Calculated properties

formula; space group; system; method; result
PbV2(P2O7)2; No. 2; -; r2SCAN+U shifted to the HSE06 gap; "refractive index n at 41° from [010] (λ = 589 nm) 1.75; refractive index at 589 nm in a direction 51° from the a axis 1.79; n at 589 nm along the indicatrix axis 43° from the crystallographic c axis 1.82"
Dy2Tl; No. 59; -; r²SCAN; "interband imaginary permittivity ε″ at 3 eV 10; interband imaginary permittivity ε″ at 5 eV 7.5"
Sr2Pt4Ga3Bi; No. 115; -; r²SCAN; "volume-normalized absorption cross section of a small nanosphere in water (400–700 nm) 27 μm²/μm³; volume-normalized absorption cross section of a small nanosphere in water (700–1350 nm) 4.5 μm²/μm³"
Zr2HfS2Se4; No. 156; (0001) biaxial strain, ε = +1.5%; rev-vdW-DF2; volume per atom 25 A^3/atom